C18H8N4O2 (space group C2/m, no. 12) by SevenNet-0+D3(BJ) (machine-learned potential) => cell volume (Z = 2) 601.0 Å³, volume per atom 9.390 Å³
In2SiO (space group I-42d, no. 122) by SevenNet-l3i5 (machine-learned potential) => cell volume (16 atoms) 365.0 Å³
K2TcCl6 (space group Fm-3m) by r²SCAN+rVV10 => cell volume 915.8 Å³, number of formula units Z 4, volume per atom 25.44 Å³
W2VS5Te (space group P3m1) by r²SCAN+D3(BJ) => cell volume (Z = 1) 169.8 Å³
Li2CaI4 (space group C2/m) by DFT (PBEsol) => cell volume 492.0 Å³, number of atoms in the cell 14
Y3GaSe4S2 (space group P1, no. 1) by DFT (r2SCAN) => cell volume 501.3 Å³, number of formula units Z 2
CaB4O7 (space group P21/c) by DFT (r2SCAN) => cell volume (Z = 8) 949.4 Å³
In4AlN4As (space group Imm2, no. 44) by rev-vdW-DF2 => cell volume 339.6 Å³, number of formula units Z 2
CaB12Si (space group P4/mmm, no. 123) by DFT (PBEsol) => cell volume 140.1 Å³, number of atoms in the cell 14
lanthanum lutetium oxide (space group C2/m, no. 12) by DFT (r2SCAN) => cell volume (Z = 4) 294.5 Å³
TiTaGaC (space group P-3m1, no. 164) by hybrid DFT (HSE06) => cell volume 110.5 Å³, number of formula units Z 2
Hf2GeTiO8 (space group P-42m, no. 111) by DFT (PBEsol) => cell volume (12 atoms) 121.5 Å³
ZnCdTe2 (space group P-4m2, no. 115) by PBEsol+D3(BJ) => cell volume (4 atoms) 118.4 Å³
GdMnBi2 (space group P4/nmm, no. 129) by DFT (r2SCAN) => cell volume (8 atoms) 213.7 Å³
Ti5Se3S (space group Cm, no. 8) by DFT (PBEsol) => cell volume 307.5 Å³, number of formula units Z 2
NdPdZn (space group P-62m, no. 189) by DFT (r2SCAN) => cell volume 187.5 Å³, number of atoms in the cell 9
AlBN2 (space group P-6m2, no. 187) by rVV10 => cell volume 50.48 Å³, number of formula units Z 1, volume per atom 12.62 Å³
Hf2CN (space group P4/mmm) by revTPSS => cell volume (4 atoms) 47.60 Å³
pyrophanite (MnTiO3) (space group R-3) by hybrid DFT (HSE06) => cell volume (hexagonal axes) 324.6 Å³, number of formula units Z 6
SnSi5 (space group P2/m, no. 10) by GFN1-xTB (tight binding) => cell volume (Z = 2) 280.1 Å³, volume per atom 23.34 Å³
Ta2NbSbO10 (space group Cm, no. 8) by DFT (PBEsol) => cell volume 386.1 Å³, number of atoms in the cell 28
Hf2CuAuGa2 (space group P-4m2, no. 115) by DFT (PBE) => cell volume (6 atoms) 115.1 Å³
WCo2Pt (space group I-4m2, no. 119) by DFT (r2SCAN) => cell volume (8 atoms) 104.2 Å³, volume per atom 13.02 Å³
SrNi5P3 (space group Cmcm, no. 63) by DFT (r2SCAN) => cell volume (36 atoms) 482.8 Å³